Simulation summary

- Lu₂Ni₂Br [P6₃/mmc, hexagonal]: r²SCAN volume of the unit cell 208.9 Å³, number of formula units Z 2, volume per atom 20.89 Å³
- Hg₂ZnSeTe₂ [Imm2, orthorhombic]: Stillinger-Weber (force field) unit cell volume (12 atoms) 358.0 Å³
- MnHgI₂ [C2/m, monoclinic]: GGA-PBEsol volume of the conventional unit cell 264.8 Å³, number of atoms in the cell 8
- Pb₃V₂O₈ [R-3m, rhombohedral]: r2SCAN+rVV10 unit cell volume (hexagonal axes, 39 atoms) 557.3 Å³
- Cd₂AsCl [R3m, rhombohedral]: PET-MAD-S 1.6 (machine-learned potential) unit-cell volume (hexagonal axes) 351.3 Å³, number of atoms in the cell 12, volume per atom 29.27 Å³
- Hf₂TiVO₈ [C2/m, monoclinic]: GGA-PBEsol volume of the conventional unit cell (24 atoms) 268.6 Å³
- GaCr4S8 [F-43m]: r²SCAN unit cell volume (Z = 4) 964.1 Å³, volume per atom 18.54 Å³
- W₃VC₂Si₂ [P3m1, trigonal]: r²SCAN unit cell volume 99.56 Å³, number of formula units Z 1, volume per atom 12.44 Å³